Calculated properties

## Lu2AlSi2 [Immm]
DFT (r2SCAN) results
EFG V_zz (Lu): -3.88 ×10²¹ V/m²
η of the EFG at Lu: 0.19
magnitude of C_Q(Lu): 328 MHz
maximum lutetium nuclear quadrupole resonance (NQR) frequency: 69.9 MHz
EFG V_zz (Al): -1.60 ×10²¹ V/m²
η of the EFG at Al: 0.59

## RaLaBr5 [C2/c]
r2SCAN+rVV10 results
EFG V_zz (Ra): 8.56 ×10²¹ V/m²
η of the EFG at Ra: 0.23
EFG V_zz (La): 6.82 ×10²¹ V/m²
η of the EFG at La: 0.66
magnitude of C_Q(La): 34.0 MHz
maximum lanthanum nuclear quadrupole resonance (NQR) frequency: 6.95 MHz

## NH4AmHP3O10 [P-1]
r2SCAN+rVV10 results
EFG V_zz (N): -1.05 ×10²¹ V/m²
η of the EFG at N: 0.39
magnitude of C_Q(N): 0.521 MHz
maximum nitrogen nuclear quadrupole resonance (NQR) frequency: 0.442 MHz

## CuCrHfS4 [Cm]
DFT (r2SCAN) results
EFG V_zz (Cu): -3.20 ×10²¹ V/m²
η of the EFG at Cu: 0.00
magnitude of C_Q(Cu): 17.0 MHz
maximum copper nuclear quadrupole resonance (NQR) frequency: 8.52 MHz
EFG V_zz (Cr): -1.90 ×10²¹ V/m²
η of the EFG at Cr: 0.32

## SnGe3Se4 [Pmn2_1]
r2SCAN+rVV10 results
EFG V_zz (Sn): -14.8 ×10²¹ V/m²
η of the EFG at Sn: 0.46

## Ca2HfPt4Ga3 [P-4m2]
DFT (r2SCAN) results
EFG V_zz (Ca): 0.95 ×10²¹ V/m²
η of the EFG at Ca: 0.22
magnitude of C_Q(Ca): 0.939 MHz
maximum calcium nuclear quadrupole resonance (NQR) frequency: 0.200 MHz
η of the EFG at Hf: 0.00

## C14H8Cl4K2O5 [C2/c]
r2SCAN+rVV10 results
EFG V_zz (K): -1.77 ×10²¹ V/m²
η of the EFG at K: 0.67
magnitude of C_Q(K): 2.58 MHz
maximum potassium nuclear quadrupole resonance (NQR) frequency: 1.39 MHz

## Ni2PdSe4 [Fd-3m]
DFT (r2SCAN) results
EFG V_zz (Ni): -1.24 ×10²¹ V/m²
η of the EFG at Ni: 0.00
magnitude of C_Q(Ni): 4.86 MHz
maximum nickel nuclear quadrupole resonance (NQR) frequency: 2.43 MHz
EFG V_zz (Pd): 0.00 ×10²¹ V/m²
EFG V_zz (Se): 4.29 ×10²¹ V/m²